First-principles data

Calculations on ZrTaC$_{2}$ (zirconium tantalum carbide) (R$\bar{3}$m, #166) with r2SCAN meta-GGA yield a superconducting energy gap of 0.64 meV, a relative spread of the superconducting gap of 31 %, a London magnetic penetration depth of 40 nm, a SC coherence length (ξ) of 170 nm, a renormalized Sommerfeld coefficient γ$_{0}$(1 + λ$_{ep}$) of 4.0 mJ/(K² mol of formula units) and a sum of the spin-up and spin-down DOS at the Fermi energy of 0.27 per eV per atom.
Calculations on La$_{2}$AgInTe$_{5}$ (lanthanum silver indium telluride) (Cmc2$_{1}$, #36) with r2SCAN+rVV10 yield a V$_{zz}$ at the Ag nucleus of 4.48 ×10²¹ V/m², a η of the EFG at Ag of 0.74, a V$_{zz}$ at the In nucleus of 7.17 ×10²¹ V/m², a η of the EFG at In of 0.72, an In quadrupolar coupling constant C$_{Q}$ (absolute value) of 134 MHz and a max. NQR freq. (In) of 21.3 MHz.
With SevenNet-0 (machine-learned potential), we obtain for Cu$_{5}$Ge (copper germanide) (R32, #155) ((0001) plane strained biaxially by +0.8%) a minimum optical phonon frequency ω$_{min}$ at the Γ point (imaginary modes negative) of 79.34 cm-1.
Calculations on AuCs$_{2}$PS$_{4}$ (Pbcm, #57) with HSE06 hybrid DFT yield a computed E$_{g}$ (direct) of 3.03 eV, a computed SOC-corrected band gap of 2.97 eV and a computed minimum vertical band gap in the presence of SOC of 2.97 eV.
Calculations on the fcc Pt (111)/orthorhombic YAlO$_{3}$ (100) interface with r2SCAN+rVV10 yield a closest atomic contact across the interface of 2.07 Å and a potential step due to the interface dipole of 1.37 eV.
Calculations on intermetallic La$_{2}$RhIn$_{8}$ (P4/mmm, #123) with r2SCAN meta-GGA yield a plasma energy ħω_p of 4.5 eV, a Fermi velocity v$_{F}$ (rms) of 0.73 ×10⁶ m/s, a sum of the spin-up and spin-down DOS at the Fermi energy of 0.37 per eV per atom, an EPC constant λ of 0.36, an electron-phonon coupling parameter for transport of 0.37 and a phonon energy ħω where cumulative λ$_{tr}$(ω) reaches λ$_{tr}$/2 of 9.9 meV.
Calculations on LiScS$_{2}$ (lithium scandium sulfide) (R$\bar{3}$m, #166) with r2SCAN meta-GGA yield an electron Fröhlich parameter α$_{e}$ of 1.52, a stabilisation energy of the electron polaron of 77 meV, a polaron-renormalized electron effective mass of 0.83 m0 and a ⟨ħω_LO⟩ of 50 meV.
With LDA (VWN), we obtain for cubic perovskite AgF$_{3}$Zn a computed direct band gap of 2.076 eV.
Calculations on C$_{16}$H$_{10}$BrNO$_{2}$ (P$\bar{1}$, #2) with r2SCAN+rVV10 yield a B/G of 2.11, a speed of longitudinal sound waves of 3.27 km/s, a transverse wave speed c$_{T}$ of 1.76 km/s, an average sound speed v$_{avg}$ of 1.97 km/s, a Debye temperature θ$_{D}$ of 266 K and a theoretical minimum κ$_{L}$ of 0.78 W m⁻¹ K⁻¹.
Calculations on ZrCuSn (P63/mmc) with r2SCAN meta-GGA yield a Re ε$_{r}$ at 633 nm wavelength of 4.9 and an Im(ε) at 633 nm of 18.
With r2SCAN meta-GGA, we obtain for intermetallic V$_{4}$MoMn (P4/mmm, #123) a mean Bader effective charge Q$_{B}$ of V of 0.37 e, a mean Bader effective charge Q$_{B}$ of Mo of -0.76 e and a mean Bader effective charge Q$_{B}$ of Mn of -0.72 e.
With r2SCAN+rVV10, we obtain for K$_{2}$HgThI$_{6}$ (potassium mercury thorium iodide) (R3, #146) a V$_{zz}$ at the Th nucleus of -1.57 ×10²¹ V/m², a η of the EFG at Th of 0.00, a Th quadrupolar coupling constant C$_{Q}$ (absolute value) of 118 MHz and a max. NQR freq. (Th) of 35.4 MHz.